Simulation summary

With r2SCAN meta-GGA, we obtain for rock-salt GaN a unit-cell volume of 75.40 Å³, a number of formula units Z of 4 and a volume per atom of 9.425 Å³.